DFT results

Mg₃LiKO₄ (space group Cm) by Boltzmann equation in r2SCAN -> proportion of the phonon thermal conductivity due to interband tunnelling at 300 K in r2SCAN 7 %, BTE-calculated mean phonon thermal conductivity κph at 300 K using the r²SCAN functional 5.71 W/(m·K), anisotropy factor κ_lat(max)/κ_lat(min) at T = 300 K from the BTE with the r2SCAN meta-GGA 1.89, lattice thermal conductivity along the least conductive direction at 300 K (BTE, r2SCAN) 3.98 W/(m·K), average frequency-normalised phonon broadening at 300 K at the r2SCAN level 1.9 %